r2SCAN meta-GGA predicts that Nb6VGe [Pm-3] has a M_tot of 0.76 μB per formula unit. r2SCAN meta-GGA predicts that CuPd2V [Fmmm] has a M_tot of 0.00 μB per formula unit. HSE06 hybrid DFT predicts that IrCo7Ti8 [I4/mmm] (remark: another spin order may be lower) has a M_tot of 7.10 μB per formula unit. r2SCAN+rVV10 predicts that Rh2CsP2 [I4/mmm] has a M_tot of 0.00 μB per formula unit. r2SCAN+rVV10 gives AmKBr3 [Cmcm] a M_tot of 7.0 μB per formula unit. r2SCAN+D4 predicts that PH5F2 [P1] has a M_tot of 0.00 μB per formula unit. r2SCAN meta-GGA predicts that YLa4Ca [P4/mmm] has a M_tot of 0.00 μB per formula unit. r2SCAN meta-GGA predicts that InPdRhMn [P21/m] has a M_tot of 0.00 μB per formula unit. r2SCAN+rVV10 predicts that NbW3 [Fm-3m] has a M_tot of 0.00 μB per formula unit. BLYP predicts that MnBO3 [R-3] has a M_tot of 1.00 μB per formula unit. r2SCAN meta-GGA gives ScPtSi [Pnma] a M_tot of 0.00 μB per formula unit. r2SCAN meta-GGA predicts that SnCdAg2Se4 [P-42m] has a M_tot of 0.00 μB per formula unit. r2SCAN meta-GGA predicts that Pt3IrSr2As4 [P-4m2] has a M_tot of 0.46 μB per formula unit. DFT (PBEsol) predicts that TiMoTaO6 [P-31c] (remark: other calculations of this phase find no net moment) has a M_tot of 3.00 μB per formula unit. r2SCAN meta-GGA gives Ti3C2As [P63/mmc] a M_tot of 0.00 μB per formula unit. PBE0 predicts that Al2CuO4 [Fd-3m] (remark: in its own antiferromagnetic order) has a M_tot of 0.00 μB per formula unit.